Measured properties

## TbSb (NaCl type, Fm-3m, 8 atoms per cell)
Measured results
volume of the conventional unit cell: 236.1 Å³, or 29.52 Å³ per atom